Calculated properties

Q: What does PBEsol give for tetragonal AgSi2Ti (P4/nmm)?
A: The volume of the unit cell (8 atoms) is 119.3 Å³.

Q: What does r2SCAN give for tetragonal B2CoMn2 (P4/mbm)?
A: The cell volume (Z = 2) is 90.90 Å³ and the volume per atom is 9.090 Å³.

Q: What does r2SCAN+U give for cubic Ba4Nb3O12Pu (Im-3m)?
A: The volume of the conventional unit cell (Z = 2) is 593.6 Å³.

Task: estimate the r2SCAN result for tetragonal F2Pd5Si2 (I4/mmm).
Answer: unit cell volume (18 atoms) 268.6 Å³

Task: estimate the PBEsol+D3(BJ) result for tetragonal GaInLi2Se4 (I-4).
Answer: cell volume V 377.6 Å³ and number of formula units Z 2

Q: What does LDA give for orthorhombic AgK2S4V (Fddd)?
A: The volume of the unit cell (64 atoms) is 1496 Å³.

Q: What does r2SCAN give for monoclinic Cd5Se4Te2Zn (Cm)?
A: The unit cell volume (24 atoms) is 715.5 Å³.

Q: What does r2SCAN give for TiVGaC (P63mc)?
A: The conventional cell volume (8 atoms) is 100.6 Å³ and the volume per atom is 12.58 Å³.

Task: estimate the r2SCAN result for rhombohedral F6GeZn (R-3).
Answer: volume of the unit cell (hexagonal axes, Z = 3) 283.9 Å³ and volume per atom 11.83 Å³

Q: What does PET-MAD-S 1.6 (machine-learned potential) give for GaAl3N4 (P3m1)?
A: The volume of the unit cell is 85.25 Å³ and the number of atoms in the cell is 8.

Task: estimate the r2SCAN+SOC result for AgCu3Al4 (Cmmm).
Answer: volume of the unit cell (Z = 2) 222.4 Å³

Task: estimate the r2SCAN+rVV10 result for monoclinic AgAlCdS3 (Cm).
Answer: volume of the unit cell 267.6 Å³ and number of formula units Z 2

Task: estimate the PBE+D3(BJ) result for orthorhombic S6Se2VW3 (Imm2).
Answer: cell volume 425.1 Å³, number of atoms in the cell 24 and volume per atom 17.71 Å³

Task: estimate the r2SCAN+rVV10 result for monoclinic NaPb2S4Sb (Cm).
Answer: unit cell volume 412.3 Å³ and number of atoms in the cell 16

Q: What does r2SCAN+U give for cubic Cl2V (Fd-3m)?
A: The volume of the conventional unit cell (48 atoms) is 1079 Å³.

Q: What does r2SCAN+rVV10 give for rhombohedral CrTe8Zr3 (R-3m)?
A: The volume of the conventional unit cell (hexagonal axes) is 1108 Å³ and the number of formula units Z is 3.

Q: What does r2SCAN give for Rb2LiZnF6 (R-3m)?
A: The conventional cell volume (hexagonal axes, Z = 6) is 844.8 Å³ and the volume per atom is 14.08 Å³.

Task: estimate the r2SCAN+rVV10 result for rhombohedral Cl6LaRb3 (R-3).
Answer: unit cell volume (hexagonal axes, Z = 3) 1106 Å³

Task: estimate the r2SCAN result for cubic BeF4Na2 (Fd-3m).
Answer: conventional cell volume (56 atoms) 603.1 Å³

Q: What does BEEF-vdW give for hexagonal MoN6Ti5 (P-62m)?
A: The unit cell volume is 119.0 Å³ and the number of atoms in the cell is 12.

Task: estimate the LDA result for rhombohedral Na2NbO6Ta (R3).
Answer: volume of the conventional unit cell (hexagonal axes) 345.6 Å³, number of atoms in the cell 30 and volume per atom 11.52 Å³

Q: What does r2SCAN give for tetragonal As4Pa2Zn (I-42d)?
A: The volume of the unit cell is 620.8 Å³ and the number of atoms in the cell is 28.

Task: estimate the PBEsol result for tetragonal Ga2Hg2Sr (I4/mmm).
Answer: unit-cell volume (Z = 2) 235.0 Å³

Task: estimate the HSE06 result for Sn5C4O (R-3m).
Answer: conventional cell volume (hexagonal axes, Z = 3) 414.1 Å³